DFT results

orthorhombic Ag3 Ga1 Mg2 [Cmmm, No. 65], interstitial boron atom by DFT-r2SCAN => binding energy of an extra boron atom to the host lattice -1.97 eV, ΔV_rel(B_i) 11.5 Å^3, ΔM_tot of the cell on adding one B atom 0.00 Bohr magnetons